{"formula": "GaAl2PAs2", "sg": "P3m1, No. 156", "case": "at 3 GPa", "xc": "GFN1-xTB (tight binding)", "mean atomic volume [Å³ per atom]": 21.2}
{"formula": "Li2CoBr2Cl2", "sg": "Cmmm, No. 65", "xc": "r2SCAN+rVV10", "calculated E_g (direct) [eV]": 1.45}
{"formula": "Li2AuPSe4", "sg": "I-4, No. 82", "xc": "DD-r2SCANH with spin-orbit coupling", "calculated VBM–CBM gap [eV]": 2.44}
{"formula": "GaBO2Te", "sg": "Cc, No. 9", "xc": "HSE06@PBE", "calculated minimum direct energy gap [eV]": 1.727}
{"formula": "zinc-blende AlP", "case": "+1% biaxial strain in the (001) plane, other dimensions held", "xc": "DFT (PBE)", "hole effective mass (harmonic mean over directions) [m_e]": 0.347}
{"formula": "Cs3Co2Fe2O8", "sg": "P1, No. 1", "xc": "r2SCAN+U", "mean atomic volume [Å³ per atom]": 19.0}
{"formula": "MgAl2O4 spinel", "sg": "Fd-3m, No. 227", "case": "-1% uniaxial strain along [001]", "xc": "DFT (PBEsol)", "lowest optical-branch frequency at the BZ center (negative for an imaginary mode) [1/cm]": 251.0, "direction-averaged lattice contribution to the thermal conductivity at 300 K [W/mK]": 34.70, "basal-plane (⊥ c) lattice thermal conductivity at T = 300 K [W/mK]": 34.17, "c-axis phonon thermal conductivity κ_ph at T = 300 K [W/mK]": 35.76, "isotopically pure lattice thermal conductivity κ_pure at 300 K, averaged over x, y and z [W/mK]": 35.10, "lab value": "unstrained MgAl2O4 (spinel, Fd-3m): thermal conductivity 0.15 W/(cm K), or 15 W/(m K) (single crystal, 298 K), thermal conductivity 15.1 W/(m K) (ceramic), thermal conductivity 14.6 W/(m K) (298 K)"}
{"formula": "theta-Al2Cu", "sg": "I4/mcm, No. 140", "case": "at 1.5 GPa", "xc": "RPBE", "calculated VBM–CBM gap [eV]": 0.00, "lab value": "Al2Cu (Al2Cu type, I4/mcm) at ambient pressure: band gap 0 eV (a metal, no gap)"}
{"formula": "KHgSb", "sg": "P63/mmc, No. 194", "xc": "r2SCAN with spin-orbit coupling", "r2SCAN+SOC band gap [eV]": 0.17}
{"formula": "Pt2Si", "sg": "I4/mmm", "case": "at 6 GPa", "xc": "DFT (PBEsol)", "remark": "without LO-TO splitting", "highest-frequency Γ mode without LO–TO splitting [1/cm]": 361}
{"formula": "Cs4Cl3F", "sg": "Pm-3m, No. 221", "xc": "r2SCAN meta-GGA", "remark": "doubtful: it includes the strain energy of another functional's geometry", "formation energy referenced to the Fm-3m phases of CsF and CsCl [meV per atom]": 63.59}
{"formula": "PbLu2O2", "sg": "I4/mmm", "xc": "r2SCAN+rVV10", "photon-energy span of the optically clear window above the lowest-lying plasmon mode [eV]": 0.34, "width of the photon-energy range with indefinite permittivity [eV]": 2.08, "CIELAB chroma": 51, "color coordinate L*": 78, "CIELAB a*": 6, "CIE 1976 colour parameter b*": 51}
{"formula": "Cu2CdTiTe4", "sg": "P-42m, No. 111", "xc": "r2SCAN, of the electrons alone", "RI": 2.810, "linear birefringence": 0.129}
{"formula": "Sr3Ca9La6Os2", "sg": "P-6m2, No. 187", "xc": "r2SCAN meta-GGA", "ρ [g/cm3]": 3.64, "crystal binding energy relative to isolated atoms [eV/atom]": 3.24}
{"formula": "V2WO8", "sg": "Cm, No. 8", "xc": "r2SCAN meta-GGA", "formation enthalpy [eV/atom]": -2.39}
{"formula": "LaZnBiSb", "sg": "P4/nmm", "xc": "r2SCAN meta-GGA", "ρ [g/cm3]": 8.09, "crystal binding energy relative to isolated atoms [eV/atom]": 3.25, "N(E_F) [per eV per atom]": 0.37}